Calculated properties

BaPbTa2O6 in P4/mmm by vdW-DF3-opt1 → unit cell volume 133.9 Å³, number of formula units Z 1
InS in R3m by PBE+D3(BJ) → conventional cell volume (hexagonal axes, Z = 6) 312.9 Å³
Cr5Te4Se4 in C2/m by DFT-r2SCAN → unit-cell volume 595.7 Å³, number of formula units Z 2
LaPdIn in P-62m by DFT-r2SCAN → unit cell volume 217.9 Å³, number of atoms in the cell 9, volume per atom 24.21 Å³
chromium tantalum niobium carbide (CrTa4NbC6) in P2/m, monoclinic by PET-OMat-S (machine-learned potential) → cell volume (Z = 1) 131.5 Å³
CoPd3Fe2 intermetallic in Amm2, orthorhombic by PET-OMat-S (machine-learned potential) → unit cell volume (Z = 2) 164.6 Å³
Ti4Ru2NiAl9 in P4mm by DFT-r2SCAN → unit cell volume 235.9 Å³, number of atoms in the cell 16
ordered Si0.5Ge2.5N4 in Cc, monoclinic by PET-OMat-S+D3(BJ) (machine-learned potential) → unit cell volume (56 atoms) 680.4 Å³
NaGeCl3 in R3c, rhombohedral by PET-OMat-S (machine-learned potential) → cell volume (hexagonal axes) 945.5 Å³, number of atoms in the cell 30, volume per atom 31.52 Å³
scandium oxide fluoride (ScOF) in R-3m, rhombohedral by DFT-r2SCAN → unit cell volume (hexagonal axes) 194.6 Å³, number of atoms in the cell 18, volume per atom 10.81 Å³
cubic Laves phase CaNi2 by DFT-PBE → unit cell volume 373.5 Å³, number of atoms in the cell 24
Mg3CdTe4 in Pm-3m by DFT-PBEsol → cell volume 209.5 Å³, number of atoms in the cell 8, volume per atom 26.18 Å³
lanthanum yttrium sulfide (La6YS8) in Fm-3m, cubic by r²SCAN+rVV10 → unit cell volume (Z = 4) 1587 Å³, volume per atom 26.45 Å³
Zn2SnS4 in I-4 by DFT-HSE06 → unit cell volume (14 atoms) 318.9 Å³
magnesium metatitanate (MgTiO3) in Imma, orthorhombic by DFT (LDA) → volume of the unit cell 197.8 Å³, number of atoms in the cell 20, volume per atom 9.890 Å³
TaMo4C in P4/nmm by DFT-r2SCAN → unit cell volume (Z = 12) 1022 Å³, volume per atom 14.19 Å³
CsICl2 in Pa-3 by DFT-r2SCAN → unit cell volume 647.2 Å³, number of atoms in the cell 16
L21 Rh2FeSn by DFT-r2SCAN → volume of the unit cell 240.2 Å³, number of atoms in the cell 16, volume per atom 15.01 Å³
titanium tantalum nitride (Ti3Ta3N5) in P63mc, hexagonal by DFT-r2SCAN → volume of the conventional unit cell 236.3 Å³, number of formula units Z 2
Al3GaS6 in R3 by MACE-MPA-0 (machine-learned potential) → unit cell volume (hexagonal axes) 537.1 Å³, number of formula units Z 3
strontium telluride (SrTe2) in I4/mcm, tetragonal by DFT-r2SCAN → unit cell volume 422.8 Å³, number of formula units Z 4
lithium strontium zinc fluoride (LiSrZnF6) in P312, trigonal by DFT-PBEsol → cell volume V (9 atoms) 119.6 Å³
cadmium mercury telluride (Cd3HgTe4) in Amm2, orthorhombic by r²SCANh → unit cell volume 591.7 Å³, number of formula units Z 2
CaZnAg4 in F-43m by DFT-PBEsol → cell volume (24 atoms) 461.8 Å³